When monoclinic DyTiO3Cl (C2/m, No. 12) is calculated with r²SCAN, the static dielectric constant is 19.7. We ran GGA-PBEsol on NaAuF4 (C2/m) and found that its static dielectric constant is 4.3. When Sr2YTaO6 (P21/c) is calculated with HSE, the static dielectric constant is 26.9. In experiments on Sr(Y0.5Ta0.5)O3 (alloy, perovskite), the static permittivity is 28 (ceramic, microwave frequency). We ran r²SCAN on cubic CaGeF6 (Fm-3m, No. 225) (P = 4 GPa) and found that its static dielectric constant is 4.2. We ran r²SCAN+rVV10 on rhombohedral CaGeTe2 (R-3m, No. 166) and found that its static dielectric constant is 68.9. When cubic BeZn3Te4 (P-43m, No. 215) ((001) in-plane biaxial strain of +3%) is calculated with BLYP+D3(BJ)-ATM, the static dielectric constant is 11.1. We ran r²SCAN on trigonal Y3Ga5SiO14 (P3, No. 143) and found that its static dielectric constant is 24.0. We ran r²SCAN on orthorhombic Mg2CdSe2Te (Cmc21, No. 36) and found that its static dielectric constant is 8.0. When K3F2Br (Immm) is calculated with SG4, the static dielectric constant is 6.2. When tetragonal K2CdSnS4 (I-42m, No. 121) is calculated with r²SCAN, the static dielectric constant is 8.5. We ran GGA-PBEsol on tetragonal Ga2Te5 (I4/m, No. 87) (+1.2% uniaxial strain parallel to [001]) (remark: doubtful) and found that its static dielectric constant is 25.3. When tetragonal Ag2ZnI4 (I-4, No. 82) is calculated with GGA-PBEsol, the static dielectric constant is 7.0. When tetragonal Hf2ZrSnO8 (I-42m, No. 121) is calculated with GGA-PBEsol, the static dielectric constant is 84.5. When orthorhombic NaH6PO6 (P212121, No. 19) (P = 2.5 GPa) is calculated with r²SCAN, the static dielectric constant is 5.3. We ran r²SCAN on Bi2In2S5O (P1) (-2.25% biaxial strain in the (010) plane, other dimensions held) and found that its static dielectric constant is 35.9. We ran r²SCAN on rhombohedral BaNiF6 (R-3m, No. 166) (+1% uniaxial strain parallel to [1-100]) and found that its static dielectric constant is 7.9. When cubic MgZrIrIn (F-43m, No. 216) (-1.5% uniaxial strain parallel to [110]) is calculated with r²SCAN, the static dielectric constant is 35.1. When monoclinic Cs4AuCuAs2 (C2/m, No. 12) (P = 4 GPa) is calculated with GGA-PBEsol (remark: doubtful), the static dielectric constant is 13.3. When orthorhombic CaMgSn2O6 (Imm2, No. 44) is calculated with GGA-PBEsol, the static dielectric constant is 38.2. When tetragonal Ag2MnF6 (P42/mnm, No. 136) is calculated with r²SCAN+U and HSE06 (remark: has imaginary modes), the static dielectric constant is 6.0. We ran GGA-PBEsol on Rh2O3(II)-type In2O3 (remark: doubtful) and found that its static dielectric constant is 14.7. When monoclinic CuNbO3 (C2/m, No. 12) ((001) in-plane biaxial strain of +1.6%) is calculated with GGA-PBEsol (remark: doubtful), the static dielectric constant is 18.3. We ran r²SCAN on monoclinic ordered CoPSe0.5S0.5 (P21, No. 4) and found that its static dielectric constant is 22.0. We ran GGA-PBEsol on monoclinic ordered ZnTe0.5Se0.5 (Cm, No. 8) ((001) in-plane biaxial strain of +1.6%) (remark: doubtful) and found that its static dielectric constant is 9.8. When monoclinic Rb2CuV2O4(PO4)2 (P21/c, No. 14) is calculated with r²SCAN and HSE06, the static dielectric constant is 8.1. We ran GGA-PBEsol on tetragonal ordered KLiSe0.5Te0.5 (P4mm, No. 99) (+1.2% uniaxial strain parallel to [110]) and found that its static dielectric constant is 8.9. When monoclinic ordered Cd0.5Zn0.5Te0.5Se0.5 (Cc, No. 9) is calculated with r²SCAN and r²SCAN+rVV10, the static dielectric constant is 10.3. When BaNb2O6 (C2/m) is calculated with GGA-PBEsol, the static dielectric constant is 17.2. When BaNb2O6 (hexagonal) is measured, the static permittivity is 42 (ceramic, microwave frequency). We ran r²SCAN and r²SCAN+rVV10 on Sr3SnS4 (Pmm2) and found that its static dielectric constant is 26.6. We ran GGA-PBEsol on tetragonal ordered Sn0.25Ge0.5Si0.25S2 (P-4, No. 81) and found that its static dielectric constant is 9.3. We ran r²SCAN+U and HSE06 on LiCrMo2O8 (P-1) and found that its static dielectric constant is 9.0. We ran GGA-PBEsol on orthorhombic ordered In0.2Al0.8N (Imm2, No. 44) and found that its static dielectric constant is 9.3.